Task: estimate the PBE+D3 result for Ag<sub>3</sub>Sn (P-6m2).
Answer: volume of the conventional unit cell 77.58 Å³ and number of formula units Z 1

Task: estimate the rev-vdW-DF2 result for ordered SrTe<sub>0.5</sub>S<sub>0.5</sub> (P4/mmm).
Answer: volume of the conventional unit cell (4 atoms) 130.9 Å³ and volume per atom 32.73 Å³

Q: What does DFT (PBE) give for HfO<sub>8</sub>Zr<sub>3</sub> (I-42m)?
A: The volume of the conventional unit cell is 274.1 Å³ and the number of formula units Z is 2.

Task: estimate the HSE06+D3 result for Pb2HgO2Cl2 (C2/m).
Answer: volume of the conventional unit cell (Z = 2) 295.7 Å³